Computed values

crystal, symmetry, theory, result
hexagonal Y4C2SbP, P-6m2, GGA-PBEsol, compression modulus 94 GPa
tetragonal Bi2InPt7P2, I4/mmm, r²SCAN, color coordinate L* 84; a* (CIELAB colour) -1; CIE b* 1; CIELAB chroma C* 2